Computed values

1. SnVZr (P4/nmm): DFT-r2SCAN (remark: The state that began with all its spins parallel has lost its moments, and lies 123 meV per spin above this order in r2SCAN, which is far less than parallel spins do in the model. So its spins don't follow the model, and none of these values can be relied on) AFM–PM transition temperature T_N 764 K, mean-field ordering temperature 1430 K, Weiss temperature -2150 K, total magnon bandwidth W_mag 545 meV, maximum magnon propagation speed 170 km/s
2. WCs2OCl5 (I4mm): r2SCAN+U+rVV10 AFM–PM transition temperature T_N 4.5 K, mean-field ordering temperature 11 K, Weiss temperature -11 K, total magnon bandwidth W_mag 5.5 meV, maximum magnon propagation speed 4.2 km/s
3. Rb4CuGe2O7 (P-1): r2SCAN+U AFM–PM transition temperature T_N 0.55 K, mean-field ordering temperature 2.2 K, Weiss temperature -2.3 K, total magnon bandwidth W_mag 1.2 meV, maximum magnon propagation speed 1.3 km/s, lowest magnon propagation speed 0.06 km/s
4. SnAg2EuS4 (I222): r2SCAN+U AFM–PM transition temperature T_N 4.7 K, mean-field ordering temperature 6.1 K, Weiss temperature -6.2 K, total magnon bandwidth W_mag 0.47 meV, maximum magnon propagation speed 0.27 km/s
5. CrSbO4 (P21/c): r2SCAN+U AFM–PM transition temperature T_N 23 K, mean-field ordering temperature 33 K, Weiss temperature -33 K, total magnon bandwidth W_mag 6.3 meV, maximum magnon propagation speed 2.9 km/s, lowest magnon propagation speed 1.5 km/s
6. Y7MnCl12 (R-3): r2SCAN+rVV10 AFM–PM transition temperature T_N 17 K, mean-field ordering temperature 24 K, Weiss temperature -24 K, total magnon bandwidth W_mag 6.1 meV
7. NiSnCl6 (P-31c): r2SCAN+U+rVV10 AFM–PM transition temperature T_N 3.2 K, mean-field ordering temperature 4.0 K, Weiss temperature -3.0 K, total magnon bandwidth W_mag 1.1 meV
8. AlVPt2 (P4/mmm): DFT-r2SCAN AFM–PM transition temperature T_N 753 K, mean-field ordering temperature 1170 K, Weiss temperature -1200 K, total magnon bandwidth W_mag 338 meV, maximum magnon propagation speed 110 km/s, lowest magnon propagation speed 65 km/s
9. TcAgNa2F8 (Cmmm): DFT-r2SCAN AFM–PM transition temperature T_N 48 K, mean-field ordering temperature 365 K, Weiss temperature -296 K, total magnon bandwidth W_mag 177 meV, maximum magnon propagation speed 12 km/s
10. MnTe (Pnma): DFT-r2SCAN AFM–PM transition temperature T_N 223 K, mean-field ordering temperature 563 K, Weiss temperature -1020 K, total magnon bandwidth W_mag 63 meV, maximum magnon propagation speed 19 km/s, lowest magnon propagation speed 12 km/s; vs measured: MnTe (hexagonal, P63/mmc): Curie-Weiss temperature -690 K (polycrystal, magnetic susceptibility); MnTe (phase not stated): Néel temperature 307 K (hexagonal layered magnetic-ion lattice)
11. RePaCo2O8 (Cmmm): r2SCAN+U AFM–PM transition temperature T_N 23 K, mean-field ordering temperature 46 K, Weiss temperature -60 K, total magnon bandwidth W_mag 8.2 meV, maximum magnon propagation speed 7.4 km/s, lowest magnon propagation speed 1.9 km/s
12. Mo2YF11 (Ibam): r2SCAN+U AFM–PM transition temperature T_N 17 K, mean-field ordering temperature 48 K, Weiss temperature -54 K, total magnon bandwidth W_mag 12 meV, maximum magnon propagation speed 4.6 km/s, lowest magnon propagation speed 1.1 km/s
13. Pd2AgF5 (C2/m): DFT-r2SCAN AFM–PM transition temperature T_N 29 K, mean-field ordering temperature 45 K, Weiss temperature 28 K, total magnon bandwidth W_mag 21 meV, maximum magnon propagation speed 2.9 km/s, lowest magnon propagation speed 1.2 km/s
14. MnMoVTi (P4mm): DFT-r2SCAN AFM–PM transition temperature T_N 1080 K, mean-field ordering temperature 1610 K, Weiss temperature -727 K, total magnon bandwidth W_mag 871 meV
15. FeMgSc3 (Pmma): DFT-r2SCAN AFM–PM transition temperature T_N 474 K, mean-field ordering temperature 826 K, Weiss temperature 494 K, total magnon bandwidth W_mag 314 meV, maximum magnon propagation speed 45 km/s